DFT results

Within r2SCAN meta-GGA, Rh4Pt5 (I4/mmm) is found to have a unit cell volume (18 atoms) of 264.4 Å³.

Cu2Al2S2TeSe (P1) was studied in DFT (PBEsol), where its unit cell volume equals 166.2 Å³ and its number of atoms in the cell equals 8.

Sc4Ru3Cu (P4/mmm) was studied in r2SCAN meta-GGA, where its unit cell volume equals 131.0 Å³ and its number of atoms in the cell equals 8.

MgCdSi2Sb3As (P1) was studied in HSE06 hybrid DFT, where its unit cell volume equals 227.2 Å³ and its number of formula units Z equals 1.

V2AgS4 (Imm2) was studied in r2SCAN meta-GGA, where its unit cell volume (14 atoms) equals 269.9 Å³.

Cs4Cd3PbBr12 (Im-3m) was studied in PET-OMat-S (machine-learned potential), where its unit cell volume equals 1494 Å³ and its number of formula units Z equals 2.

Within PBEsol+D4, AuCu2PSe4 (I-42m) is found to have a unit cell volume of 330.7 Å³ and a number of formula units Z of 2.

CsNaMg2As2 (P4mm) was studied in PBEsol+D3(BJ), where its unit cell volume equals 158.8 Å³ and its number of formula units Z equals 1.

Within r2SCAN meta-GGA, LuAgSe2 (P-3m1) is found to have a unit cell volume (4 atoms) of 92.96 Å³.

Hf3WO8 (Cmmm) was studied in PET-OMat-S (machine-learned potential), where its unit cell volume equals 303.6 Å³ and its number of atoms in the cell equals 24.

Within r2SCAN+rVV10, vanadium monoboride (Pnma) is found to have a unit cell volume of 71.68 Å³ and a number of atoms in the cell of 8.

Within DFT (PBEsol), Cu2MnSiSSe3 (Cm) is found to have a unit cell volume (Z = 2) of 324.4 Å³.

BaEu4Y (P4/mmm) was studied in r2SCAN meta-GGA (remark: doubtful: it relaxed to a cell whose proportions differ from the given one's by over 8%), where its unit cell volume equals 268.9 Å³, its number of formula units Z equals 1 and its volume per atom equals 44.81 Å³.

Within r2SCAN meta-GGA, Ti3TaAl2C2 (P3m1) is found to have a unit cell volume of 111.4 Å³ and a number of formula units Z of 1.

CoVSe4 (Cmmm) was studied in DFT-LDA, where its unit cell volume (12 atoms) equals 217.2 Å³.

Within rVV10, YB6 (Pm-3m) is found to have a unit cell volume (Z = 1) of 68.95 Å³ and a volume per atom of 9.850 Å³.

CaYCdIn (F-43m) was studied in DFT (PBEsol), where its unit cell volume (16 atoms) equals 415.7 Å³ and its volume per atom equals 25.98 Å³.

Within DFT (PBEsol), protactinium nitride (P63mc) is found to have a unit cell volume (4 atoms) of 71.19 Å³ and a volume per atom of 17.80 Å³.

PuCo2 (Fd-3m) was studied in r2SCAN meta-GGA (remark: doubtful: the cell isn't fully relaxed), where its unit cell volume (Z = 8) equals 350.2 Å³.

Within SevenNet-l3i5 (machine-learned potential), GaSc3N4 (Imm2) is found to have a unit cell volume (16 atoms) of 208.2 Å³.

Within r2SCAN+D3(BJ), YNbSe2Te2 (P-6m2) is found to have a unit cell volume (Z = 1) of 164.2 Å³.

Within MS0, PtPd3 (Cmmm) is found to have a unit cell volume (Z = 2) of 116.3 Å³.

Within PET-OMat-S (machine-learned potential), fluorite-type cobalt disilicide (Fm-3m) is found to have a unit cell volume of 153.7 Å³ and a number of formula units Z of 4.

Within rSCAN, GeSnO3 (R3m) is found to have a unit cell volume (hexagonal axes, 15 atoms) of 202.3 Å³.

Within HSE06 hybrid DFT, HgZn3STe3 (Amm2) is found to have a unit cell volume (16 atoms) of 449.7 Å³.

Within DFT (PBE), face-centered cubic cobalt is found to have a unit cell volume of 43.54 Å³, a number of atoms in the cell of 4 and a volume per atom of 10.89 Å³.

InBiSb2Ga2Te9 (Cm) was studied in rev-vdW-DF2, where its unit cell volume (30 atoms) equals 927.1 Å³.

Within SCAN+rVV10, PdRh2Zn (I-4m2) is found to have a unit cell volume (8 atoms) of 108.9 Å³.

Al2SeS2 (Cc) was studied in r2SCAN+rVV10, where its unit cell volume equals 448.0 Å³ and its number of atoms in the cell equals 20.

In3BP4 (Pmm2) was studied in HSE06 hybrid DFT, where its unit cell volume equals 171.6 Å³ and its number of atoms in the cell equals 8.

Within r2SCAN meta-GGA, CuScSnS3 (Pnma) is found to have a unit cell volume of 471.8 Å³ and a number of formula units Z of 4.

Within HSE06 hybrid DFT, CsKCdPb (Ama2) is found to have a unit cell volume of 716.6 Å³ and a number of formula units Z of 4.